Computed values

Q: What does a thermal average over PBEsol's bands (fitted to HSE06's, with spin-orbit coupling) give for InGaTe3 [Cc, #9]?
A: The electron conductivity mass m*c from the HSE06 band structure is 0.322 mₑ and the conductivity effective mass of holes from the HSE06 band structure is 0.361 mₑ.

Task: estimate the a thermal average over PBEsol's bands (fitted to HSE06's, with spin-orbit coupling) result for Ag2GaAlTe4 [I-4, #82].
Answer: electron conductivity mass m*c from the HSE06 band structure 0.135 mₑ